Simulation summary

Task: estimate the MACE-MPA-0 (machine-learned potential) result for MgLaCu2Ga2 in P-3m1.
Answer: lowest q = 0 optical phonon frequency ν_opt (minus sign if imaginary) 72.65 1/cm

Task: estimate the r2SCAN+rVV10 result for hexagonal Sm(0001) on hexagonal Pd2Si(0001).
Answer: separation work 3.52 J m⁻², shortest nearest-neighbor distance across the interface 2.93 angstrom and contact potential Vc -1.22 eV

Q: What does r2SCAN give for Dy4FeGa12 in Im-3m (remark: 4f moments left out)?
A: The volume scaling exponent of the magnetic moment is 1.15 and the bulk modulus B is 84.6 GPa.

Q: What does r2SCAN give for Zn2BiK3O6 in C2/m, monoclinic?
A: The electron band mass is 0.47 mₑ.

Q: What does r2SCAN+rVV10 give for MnBa2Se4 in Pnma, orthorhombic?
A: The manganese electric field gradient (Vzz) is -2.11 ×10²¹ V/m², the asymmetry parameter of the electric field gradient at Mn is 0.06, the size of the Mn NMR quadrupolar coupling CQ is 16.9 MHz and the highest pure quadrupole resonance frequency of manganese is 5.05 MHz.

Q: What does r2SCAN give for Ga2ZnNiLa in Imm2, orthorhombic?
A: The ħω_p is 4.73 eV, the r.m.s. Fermi speed is 5.34 ×10⁵ m/s, the figure of merit ρ0λ is 12.4 ×10⁻¹⁶ Ω m², the min. plasma freq. is 4.24 eV, the ωp,max is 5.02 eV and the best-axis ρλ is 10.9 ×10⁻¹⁶ Ω m².

Q: What does r2SCAN+rVV10 give for fcc Al(100) on pyrochlore Bi2Ir2O7(100), lattice match 3?
A: The separation work is 4.38 J m⁻², the shortest nearest-neighbor distance across the interface is 1.72 angstrom and the contact potential Vc is -0.232 eV.

Task: estimate the r2SCAN result for YGa2 on InP(110).
Answer: interfacial energy -0.06 J m⁻²

Q: What does HISS give for SnIn2ZnN4 in I-4, tetragonal (cell parameters taken from ZnGa2SnN4)?
A: The calculated bandgap energy is 2.2 eV.

Q: What does r2SCAN+U give for K2NiCl3F in Immm?
A: The DOS effective mass md* of the conduction band is 10 mₑ, the effective density of states at the conduction band edge at 300 K is 8.3e+20 per cm³, the spacing of the two lowest conduction bands in the spin channel of the CBM is 0.41 eV, the hole effective mass is 2.4 mₑ, the m*_DOS,h is 3.0 mₑ and the effective density of states at the valence band edge at 300 K is 1.3e+20 per cm³.

Task: estimate the HSE06 result for CeNaRb2F8 in I-4m2, tetragonal.
Answer: calculated direct band gap 0.39 eV

Task: estimate the r2SCAN result for PdNi2Co in P4/mmm, tetragonal.
Answer: small-sphere absorption in water over the 400–700 nm range 14 μm²/μm³ and small-sphere absorption in water over the 700–1350 nm range 2.7 μm²/μm³

Task: estimate the r2SCAN result for PdLaAs in P63/mmc, hexagonal.
Answer: lanthanum electric field gradient (Vzz) -0.26 ×10²¹ V/m², asymmetry parameter of the electric field gradient at La 0.00, size of the La NMR quadrupolar coupling CQ 1.29 MHz, highest pure quadrupole resonance frequency of lanthanum 0.276 MHz, arsenic electric field gradient (Vzz) -8.29 ×10²¹ V/m² and asymmetry parameter of the electric field gradient at As 0.00

Q: What does HSE06 give for V2La5O12 in C2, monoclinic?
A: The ε∞ is 4.17, the refraction index is 2.04, the birefringence is 0.164, the normal-incidence reflectance below the band gap is 0.117 and the electronic part of the polarisability (αel) is 35.1 Å³ per formula unit.

Q: What does r2SCAN give for EuAg2Al3 in P6/mmm?
A: The DOS at EF is 0.39 per eV per atom.

Q: What does r2SCAN give for the ZnY2Si3 (100) surface in Fddd, orthorhombic?
A: The E_surf is 1.1 J m⁻².

Task: estimate the rVV10 result for TiSn4S4Se6 in P3m1, trigonal.
Answer: lowest q = 0 optical phonon frequency ν_opt (minus sign if imaginary) -51.92 1/cm

Q: What does r2SCAN+rVV10 give for BiSr4Se2I in P2/m, monoclinic?
A: The electron effective mass along the b axis is 0.24 mₑ, the electron mass 2° off the [101] direction is 0.30 mₑ and the electron effective mass along [10−1] is 1.3 mₑ.

Task: estimate the r2SCAN+rVV10 with HSE06 band edges result for tetragonal BaTe2(112)/tetragonal HgCdTe2(001) [zincblende (100)].
Answer: hole barrier from the film into the substrate 0.51 eV and electron barrier from the substrate into the film 1.16 eV

Q: What does r2SCAN+SOC give for electrons in CsSr2Nb3O10 in P4/mmm?
A: The Seebeck coefficient at 600 K and a carrier concentration of 1e+18 cm⁻³ is -493 μV K⁻¹, the Seebeck coefficient at 600 K and a carrier concentration of 1e+19 cm⁻³ is -295 μV K⁻¹ and the Seebeck coefficient at 600 K and a carrier concentration of 1e+20 cm⁻³ is -104 μV K⁻¹.

Task: estimate the r2SCAN result for niobium replacing indium in CuAu-ordered copper indium sulfide in P-4m2, tetragonal (substituted fraction x = 1/8).
Answer: lattice parameter a 3.952 angstrom, cell parameter along the c axis 5.407 angstrom, average distance from the dopant site to its 4 nearest neighbors 2.364 angstrom and ΔV_atom/V_atom -0.485 %

Task: estimate the r2SCAN result for CdBaCs2As2 in I4mm, tetragonal.
Answer: E − E(P-4m2 ordering) 9.144 meV atom⁻¹

Task: estimate the r2SCAN shifted to the HSE06 gap result for PaCa2Na3O6 in C2/m, monoclinic.
Answer: absorption threshold for vertical transitions at α = 1 μm⁻¹ 5.53 eV, calculated absorption edge offset above Eg 0.09 eV, absorption threshold for vertical transitions at α = 10 μm⁻¹ 6.49 eV, direct absorption coefficient at 589 nm 0.00 per μm and ideal solar cell efficiency η (thickness L = 0.5 μm, direct absorption) 0.0 %

Task: estimate the r2SCAN+rVV10 result for KLiIn2Br8 in I-4m2.
Answer: potassium electric field gradient (Vzz) 0.29 ×10²¹ V/m², asymmetry parameter of the electric field gradient at K 0.00, size of the K NMR quadrupolar coupling CQ 0.420 MHz, highest pure quadrupole resonance frequency of potassium 0.210 MHz, lithium electric field gradient (Vzz) -0.028 ×10²¹ V/m² and asymmetry parameter of the electric field gradient at Li 0.00